Task: estimate the HSE06 with spin–orbit coupling result for hole-type charge carriers in aluminate sodalite Al6Sr4O12S (remark: The holes are so heavy that they may hop rather than move in bands, which the calculation assumes).
Answer: Seebeck coefficient at 900 K (doping 1e+18 per cm³) 821 μV/K, Seebeck coefficient at 900 K (doping 1e+19 per cm³) 622 μV/K, Seebeck coefficient at 900 K (doping 1e+20 per cm³) 424 μV/K and Seebeck coefficient at 900 K (doping 1e+21 per cm³) 220 μV/K

Task: estimate the r²SCAN with spin–orbit coupling result for holes in BaGa2O4 (P6322) (remark: The holes are so heavy that they may hop rather than move in bands, which the calculation assumes).
Answer: Seebeck coefficient at 900 K (doping 1e+18 per cm³) 925 μV/K, Seebeck coefficient at 900 K (doping 1e+19 per cm³) 727 μV/K, Seebeck coefficient at 900 K (doping 1e+20 per cm³) 529 μV/K and Seebeck coefficient at 900 K (doping 1e+21 per cm³) 331 μV/K

Task: estimate the r²SCAN with spin–orbit coupling result for electrons in Zr2NiRuBi2 (I-42d) (remark: The undoped crystal's own electrons and holes change the coefficient by 10 μV/K or more up to 10¹⁸ per cm³ at 600 K and up to 10¹⁹ at 900 K, and the second set's often at heavier doping and lower temperature too. Those values hang on the gap, and on giving electrons and holes the same relaxation time. HSE06 gives these bands a gap of 0.67 eV).
Answer: Seebeck coefficient at 900 K (doping 1e+18 per cm³) -85 μV/K, Seebeck coefficient at 900 K (doping 1e+19 per cm³) -274 μV/K, Seebeck coefficient at 900 K (doping 1e+20 per cm³) -267 μV/K and Seebeck coefficient at 900 K (doping 1e+21 per cm³) -104 μV/K

Task: estimate the HSE06 with spin–orbit coupling result for holes in AgCu2VSe4 (P-42m).
Answer: Seebeck coefficient at 900 K (doping 1e+18 per cm³) 702 μV/K, Seebeck coefficient at 900 K (doping 1e+19 per cm³) 504 μV/K, Seebeck coefficient at 900 K (doping 1e+20 per cm³) 309 μV/K and Seebeck coefficient at 900 K (doping 1e+21 per cm³) 130 μV/K

Task: estimate the HSE06 with spin–orbit coupling result for electron carriers in HfSrTeO6 (P-31c).
Answer: Seebeck coefficient at 900 K (doping 1e+18 per cm³) -614 μV/K, Seebeck coefficient at 900 K (doping 1e+19 per cm³) -416 μV/K, Seebeck coefficient at 900 K (doping 1e+20 per cm³) -229 μV/K and Seebeck coefficient at 900 K (doping 1e+21 per cm³) -81 μV/K

Task: estimate the r²SCAN with spin–orbit coupling result for hole-type charge carriers in AuCa2N (Cmcm) (remark: The undoped crystal's own electrons and holes change the coefficient by 10 μV/K or more up to 10²⁰ per cm³ at 300 K, up to 10²⁰ at 600 K and up to 10²¹ at 900 K, and the second set's often at heavier doping and lower temperature too. Those values, of which some even have their sign reversed, hang on the overlap, and on giving electrons and holes the same relaxation time. r2SCAN can close a real gap. HSE06 gives these bands no gap).
Answer: Seebeck coefficient at 900 K (doping 1e+18 per cm³) -16 μV/K, Seebeck coefficient at 900 K (doping 1e+19 per cm³) -14 μV/K and Seebeck coefficient at 900 K (doping 1e+21 per cm³) 35 μV/K

Task: estimate the HSE06 with spin–orbit coupling result for holes in Mg6ZrS8 (Fm-3m).
Answer: Seebeck coefficient at 900 K (doping 1e+18 per cm³) 770 μV/K, Seebeck coefficient at 900 K (doping 1e+19 per cm³) 572 μV/K, Seebeck coefficient at 900 K (doping 1e+20 per cm³) 375 μV/K and Seebeck coefficient at 900 K (doping 1e+21 per cm³) 184 μV/K

Q: What does r²SCAN with spin–orbit coupling give for electron carriers in TmPb2SbO6 (R-3)?
A: The Seebeck coefficient at 900 K (doping 1e+18 per cm³) is -647 μV/K, the Seebeck coefficient at 900 K (doping 1e+19 per cm³) is -450 μV/K, the Seebeck coefficient at 900 K (doping 1e+20 per cm³) is -256 μV/K and the Seebeck coefficient at 900 K (doping 1e+21 per cm³) is -98 μV/K.

Task: estimate the r²SCAN with spin–orbit coupling result for hole-type charge carriers in ordered BeGeAs1.5P0.5 (C2) (remark: The undoped crystal's own electrons and holes change the coefficient by 10 μV/K or more up to 10¹⁸ per cm³ at 900 K, and the second set's often at heavier doping and lower temperature too. Those values hang on the gap, and on giving electrons and holes the same relaxation time. r2SCAN usually makes a gap too narrow. HSE06 gives these bands a gap of 1.24 eV).
Answer: Seebeck coefficient at 900 K (doping 1e+18 per cm³) 534 μV/K, Seebeck coefficient at 900 K (doping 1e+19 per cm³) 422 μV/K, Seebeck coefficient at 900 K (doping 1e+20 per cm³) 239 μV/K and Seebeck coefficient at 900 K (doping 1e+21 per cm³) 99 μV/K

Task: estimate the HSE06 with spin–orbit coupling result for electrons in CsNbN2 (Fd-3m).
Answer: Seebeck coefficient at 900 K (doping 1e+18 per cm³) -610 μV/K, Seebeck coefficient at 900 K (doping 1e+19 per cm³) -414 μV/K, Seebeck coefficient at 900 K (doping 1e+20 per cm³) -229 μV/K and Seebeck coefficient at 900 K (doping 1e+21 per cm³) -114 μV/K

Q: What does HSE06 give for electron carriers in huntite-type TmAl3B4O12?
A: The Seebeck coefficient at 900 K (doping 1e+18 per cm³) is -768 μV/K, the Seebeck coefficient at 900 K (doping 1e+19 per cm³) is -570 μV/K, the Seebeck coefficient at 900 K (doping 1e+20 per cm³) is -371 μV/K and the Seebeck coefficient at 900 K (doping 1e+21 per cm³) is -172 μV/K.

Q: What does r²SCAN with spin–orbit coupling give for electron carriers in AuRbI3 (C2/m) (remark: The undoped crystal's own electrons and holes change the coefficient by 10 μV/K or more up to 10¹⁸ per cm³ at 600 K and up to 10¹⁹ at 900 K, and the second set's often at heavier doping and lower temperature too. Those values hang on the gap, and on giving electrons and holes the same relaxation time. r2SCAN usually makes a gap too narrow. HSE06 gives these bands a gap of 0.79 eV)?
A: The Seebeck coefficient at 900 K (doping 1e+18 per cm³) is -213 μV/K, the Seebeck coefficient at 900 K (doping 1e+19 per cm³) is -280 μV/K, the Seebeck coefficient at 900 K (doping 1e+20 per cm³) is -181 μV/K and the Seebeck coefficient at 900 K (doping 1e+21 per cm³) is -54 μV/K.

Q: What does r²SCAN with spin–orbit coupling give for electrons in HgCd2S3 (Cmc21)?
A: The Seebeck coefficient at 900 K (doping 1e+18 per cm³) is -378 μV/K, the Seebeck coefficient at 900 K (doping 1e+19 per cm³) is -194 μV/K and the Seebeck coefficient at 900 K (doping 1e+20 per cm³) is -70 μV/K.

Task: estimate the r²SCAN with spin–orbit coupling result for hole-type charge carriers in Y3LaO6 (C2) (remark: The holes are so heavy that they may hop rather than move in bands, which the calculation assumes).
Answer: Seebeck coefficient at 900 K (doping 1e+18 per cm³) 811 μV/K, Seebeck coefficient at 900 K (doping 1e+19 per cm³) 613 μV/K, Seebeck coefficient at 900 K (doping 1e+20 per cm³) 415 μV/K and Seebeck coefficient at 900 K (doping 1e+21 per cm³) 219 μV/K

Task: estimate the HSE06 with spin–orbit coupling result for holes in Ca2P2O7·2H2O (P-1) (remark: The holes are so heavy that they may hop rather than move in bands, which the calculation assumes).
Answer: Seebeck coefficient at 900 K (doping 1e+18 per cm³) 823 μV/K, Seebeck coefficient at 900 K (doping 1e+19 per cm³) 624 μV/K, Seebeck coefficient at 900 K (doping 1e+20 per cm³) 426 μV/K and Seebeck coefficient at 900 K (doping 1e+21 per cm³) 226 μV/K

Q: What does r²SCAN with spin–orbit coupling give for holes in CaAgAlF6 (P-31c) (remark: The holes are so heavy that they may hop rather than move in bands, which the calculation assumes)?
A: The Seebeck coefficient at 900 K (doping 1e+18 per cm³) is 874 μV/K, the Seebeck coefficient at 900 K (doping 1e+19 per cm³) is 676 μV/K, the Seebeck coefficient at 900 K (doping 1e+20 per cm³) is 477 μV/K and the Seebeck coefficient at 900 K (doping 1e+21 per cm³) is 277 μV/K.